Computed values

* RbLiBeTe2 [I-4m2]: r2SCAN+rVV10 magnetic moment per formula unit 0.00 μB
* Cr3KCs2Te6 [C2/m]: r2SCAN+rVV10 (remark: another spin order may be lower) magnetic moment 9.0 μB per formula unit
* MnBa2TeO6 [Fm-3m]: BEEF-vdW (remark: not the ground state) magnetic moment per formula unit 5.0 μB
* Mn11VB2C2 [Amm2]: DFT-PBE (remark: another spin order may be lower) total magnetic moment per formula unit 2.6 μB
* orpiment (As2S3): r2SCAN+rVV10 magnetic moment 0.00 μB per formula unit
* PdCu3K2F12 [C2]: r2SCAN+U net moment per formula unit 0.00 μB
* TiOBr [Pmmn]: B3LYP (remark: it relaxed far from the starting structure; in its own antiferromagnetic order) magnetic moment 0.00 μB/formula unit
* PtPd5Co6Fe4 [P-1]: DFT-HSE06 (remark: another spin order may be lower) total spin moment 26.32 μB/formula unit
* Ca2RuCuO6 [R3]: PBEsol+SOC (remark: another spin order may be lower) net moment 0.98 μB/formula unit
* Be7C2N2 [P-4m2]: DFT-HSE06 magnetic moment per formula unit 0.00 μB
* GaFe7 [P4/mmm]: DFT-r2SCAN magnetic moment 17.94 μB per formula unit
* Pd3Se2S4 [C2/c]: DFT-r2SCAN net moment per formula unit 0.00 μB
* MgGdPd4In2 [R-3m]: PBEsol+SOC (remark: another spin order may be lower) net magnetic moment 7.02 μB per formula unit
* PbSiO3 [P2/c]: DFT-HSE06 net magnetic moment per formula unit 0.00 μB
* Sc2SbSe [Fd-3m]: DFT-r2SCAN magnetic moment per formula unit 0.00 μB
* AgPF6 [Fm-3m]: DFT-r2SCAN total magnetic moment 0.00 μB/formula unit
* Sc3MoB7 [Cmcm]: DFT-r2SCAN magnetic moment per formula unit 0.00 μB
* half-Heusler BiNiHo: WC (remark: other calculations of this phase find no net moment) net magnetic moment per formula unit 3.85 μB
* V2Pd5Pt5 [C2/m]: DFT-r2SCAN magnetic moment 0.00 μB per formula unit
* CoBi2Te5 [P-3m1]: r2SCAN+rVV10 total magnetic moment 0.00 μB per formula unit
* PtNi3 [P63/mmc]: PBEsol+SOC total spin moment 2.30 μB/formula unit
* NbBiSr2O6 [Pc]: DFT-r2SCAN magnetic moment 0.00 μB/formula unit
* Ir4Te7Se [P3m1]: r2SCAN+rVV10 net magnetic moment 0.00 μB/formula unit
* MnS [Amm2]: DFT-r2SCAN net magnetic moment per formula unit 0.00 μB